First-principles data

crystal & space group & method & Vzz at the In nucleus [×10²¹ V/m²] & In-site field-gradient asymmetry parameter & In quadrupolar coupling magnitude [MHz] & highest-frequency In NQR line [MHz] & Vzz at the Ga nucleus [×10²¹ V/m²] & Ga-site field-gradient asymmetry parameter \\
\hline
Ag2InGa & R3m & r2SCAN & -5.96 & 0.00 & 111 & 18.6 & -5.94 & 0.00 \\